Calculated properties

Ni$_3$O$_5$Ti [#166]
functional: r2SCAN+U
energy above competing phases: 19 meV/atom

P$_2$ScW [#1]
functional: r2SCAN+rVV10
energy above competing phases: 85 meV/atom
cohesive energy: 5.91 eV/atom

BiMg$_3$Pd$_4$ [#229]
functional: r2SCAN
remark: with spin-orbit coupling
energy above competing phases: 66 meV/atom

Cu$_6$Ge$_4$P$_{12}$SSi$_6$ [#217]
functional: r2SCAN+rVV10
energy above competing phases: 39 meV/atom